DFT results

Calculations on CuNi2TeO6 in P1 with r2SCAN+U and HSE06 (remark: signs depend on the cell's orientation) yield a piezo coefficient d21 of 0.8 pC/N, a piezo coefficient d22 of -0.9 pC/N, a piezo coefficient d23 of -0.7 pC/N, a piezo coefficient d24 of 0.7 pC/N, a piezo coefficient d25 of -1.6 pC/N and a piezo coefficient d26 of -0.7 pC/N.
Calculations on ordered Ga0.75Al0.25N in Cm with r2SCAN (remark: signs depend on the cell's orientation) yield a piezo coefficient d11 of 1.1 pC/N, a piezo coefficient d12 of -1.3 pC/N, a piezo coefficient d13 of 0.1 pC/N, a piezo coefficient d15 of 4.0 pC/N, a piezo coefficient d24 of -1.7 pC/N and a piezo coefficient d26 of -2.5 pC/N.
With r2SCAN, we obtain for BiMgO2F in P4mm (remark: signs depend on the cell's orientation) a piezo coefficient d15 of 50.8 pC/N, a piezo coefficient d31 of -3.6 pC/N and a piezo coefficient d33 of 25.6 pC/N.
With r2SCAN, we obtain for Cu2MgSiSe3S in Cm (remark: signs depend on the cell's orientation) a piezo coefficient d11 of -0.3 pC/N, a piezo coefficient d12 of 0.0 pC/N, a piezo coefficient d13 of 0.3 pC/N, a piezo coefficient d15 of -2.2 pC/N, a piezo coefficient d24 of 4.1 pC/N and a piezo coefficient d26 of 1.5 pC/N.
Calculations on SbO2F in Cc with r2SCAN (remark: signs depend on the cell's orientation) yield a piezo coefficient d31 of -4.4 pC/N, a piezo coefficient d32 of 3.6 pC/N, a piezo coefficient d33 of 0.4 pC/N and a piezo coefficient d35 of 8.5 pC/N.
Calculations on AgCdInS3 in Cm with r2SCAN+rVV10 and r2SCAN (remark: signs depend on the cell's orientation) yield a piezo coefficient d11 of 10.1 pC/N, a piezo coefficient d12 of -3.7 pC/N, a piezo coefficient d13 of -6.7 pC/N, a piezo coefficient d15 of -7.0 pC/N, a piezo coefficient d24 of 10.4 pC/N and a piezo coefficient d26 of -10.2 pC/N.
Calculations on Mg2SeS in I-42d with r2SCAN (remark: signs depend on the cell's orientation) yield a piezo coefficient d14 of -9.1 pC/N and a piezo coefficient d36 of -9.0 pC/N.
Calculations on Ti3TeO8 in P1 with r2SCAN (remark: signs depend on the cell's orientation) yield a piezo coefficient d21 of 4.7 pC/N, a piezo coefficient d22 of 7.1 pC/N, a piezo coefficient d23 of 4.2 pC/N, a piezo coefficient d24 of -5.4 pC/N, a piezo coefficient d25 of 8.2 pC/N and a piezo coefficient d26 of -6.8 pC/N.
With r2SCAN+rVV10 and r2SCAN, we obtain for AgCu2TaSe4 in P-42m (remark: signs depend on the cell's orientation) a piezo coefficient d14 of -5.8 pC/N and a piezo coefficient d36 of -5.1 pC/N.
Calculations on CrTiVSe4 in Cm with r2SCAN and PBEsol+U (remark: signs depend on the cell's orientation) yield a piezo coefficient d11 of -0.5 pC/N, a piezo coefficient d12 of 1.1 pC/N, a piezo coefficient d13 of 2.0 pC/N, a piezo coefficient d15 of -2.2 pC/N, a piezo coefficient d24 of 2.8 pC/N and a piezo coefficient d26 of 1.1 pC/N.
With r2SCAN+rVV10 and r2SCAN, we obtain for Nb3TeI7 in P3m1 (remark: signs depend on the cell's orientation) a piezo coefficient d15 of 4.1 pC/N, a piezo coefficient d22 of 2.0 pC/N, a piezo coefficient d31 of -0.8 pC/N and a piezo coefficient d33 of 8.2 pC/N.
With r2SCAN, we obtain for 15R-ZnS (remark: signs depend on the cell's orientation) a piezo coefficient d15 of -3.4 pC/N, a piezo coefficient d22 of 0.2 pC/N, a piezo coefficient d31 of -1.1 pC/N and a piezo coefficient d33 of 1.8 pC/N.